First-principles data

MnCaSb2 (P4/nmm) was studied in r2SCAN, where its maximum atomic magnetic moment μ_max equals 4.11 Bohr magnetons, its saturation magnetisation μ_0M_s equals 0.00 T, its magnitude of the spin polarization at the Fermi level equals 0.00 % and its magnetic energy difference ΔE = E_other − EFM (lowest-energy other order) equals -311 meV per magnetic atom.
Within r2SCAN, CrCs2Se3 (Cmcm) is found to have a maximum atomic magnetic moment μ_max of 2.36 Bohr magnetons, a saturation magnetisation μ_0M_s of 0.11 T, a magnitude of the spin polarization at the Fermi level of 100 % and a magnetic energy difference ΔE = E_other − EFM (lowest-energy other order) of 7 meV per magnetic atom.
Within r2SCAN+rVV10, TcSr24Si7O8 (Pm) is found to have a maximum atomic magnetic moment μ_max of 1.87 Bohr magnetons, a saturation magnetisation μ_0M_s of 0.01 T and a magnetic energy difference ΔE = E_other − EFM (lowest-energy other order) of 4.7 meV per magnetic atom.
Within r2SCAN, TiZr2NaSe6 (P-31m) is found to have a maximum atomic magnetic moment μ_max of 0.67 Bohr magnetons, a saturation magnetisation μ_0M_s of 0.00 T and a magnetic energy difference ΔE = E_other − EFM (lowest-energy other order) of -9 meV per magnetic atom.
Within r2SCAN+U+rVV10, NbCrO5 (Pnma) is found to have a maximum atomic magnetic moment μ_max of 0.76 Bohr magnetons, a saturation magnetisation μ_0M_s of 0.10 T, a magnitude of the spin polarization at the Fermi level of 100 % and a magnetic energy difference ΔE = E_other − EFM (lowest-energy other order) of 11 meV per magnetic atom.
Within r2SCAN+U, Fe9Mn3O16 (Cm) is found to have a maximum atomic magnetic moment μ_max of 3.99 Bohr magnetons, a saturation magnetisation μ_0M_s of 0.79 T and a magnetic energy difference ΔE = E_other − EFM (lowest-energy other order) of -154 meV per magnetic atom.
Within HSE06, MoY3O6 (Ia-3) is found to have a maximum atomic magnetic moment μ_max of 1.79 Bohr magnetons, a saturation magnetisation μ_0M_s of 0.00 T and a magnetic energy difference ΔE = E_other − EFM (lowest-energy other order) of -4 meV per magnetic atom.
Ni4VW3O16 (C2) was studied in r2SCAN (remark: the magnetic order is undecided), where its maximum atomic magnetic moment μ_max equals 1.63 Bohr magnetons, its saturation magnetisation μ_0M_s equals 0.05 T and its magnetic energy difference ΔE = E_other − EFM (lowest-energy other order) equals -2 meV per magnetic atom.
Within r2SCAN+rVV10, RuBiLaO5 (P-1) is found to have a maximum atomic magnetic moment μ_max of 1.00 Bohr magnetons, a saturation magnetisation μ_0M_s of 0.00 T and a magnetic energy difference ΔE = E_other − EFM (lowest-energy other order) of -17 meV per magnetic atom.
Within r2SCAN, InCo2Nd (Pmma) (remark: 4f moments left out; the magnetic order is undecided) is found to have a maximum atomic magnetic moment μ_max of 2.02 Bohr magnetons, a saturation magnetisation μ_0M_s of 0.55 T, a magnitude of the spin polarization at the Fermi level of 16 % and a magnetic energy difference ΔE = E_other − EFM (lowest-energy other order) of 1 meV per magnetic atom.
Li4FeNbSi2O9(O2) (Pm) was studied in r2SCAN, where its maximum atomic magnetic moment μ_max equals 3.77 Bohr magnetons, its saturation magnetisation μ_0M_s equals 0.00 T and its magnetic energy difference ΔE = E_other − EFM (lowest-energy other order) equals -67.9 meV per magnetic atom.
Fe4YSi2 (Pnnm) was studied in r2SCAN, where its maximum atomic magnetic moment μ_max equals 2.58 Bohr magnetons, its saturation magnetisation μ_0M_s equals 1.072 T, its magnitude of the spin polarization at the Fermi level equals 24 % and its magnetic energy difference ΔE = E_other − EFM (lowest-energy other order) equals 8 meV per magnetic atom.